Calculated properties

With LDA, we obtain for Cu2In2Sb (P-3m1) (remark: doubtful: it includes the strain energy of another functional's geometry) an E_form of 0.1 eV/atom.

Calculations on InNiS3Ti (P21/m) with r2SCAN yield a bulk elastic modulus of 36 GPa.

With PBEsol, we obtain for RbMg4PAs2 (P4/mmm) a Debye temperature from elastic constants of 270.2 K.

Calculations on C16H22O10Pb2 (P-1) with HSE06 yield a calculated minimum direct band gap of 4.55 eV, a calculated fundamental gap including spin–orbit effects of 4.14 eV and a calculated E_g^dir (with SOC) of 4.16 eV.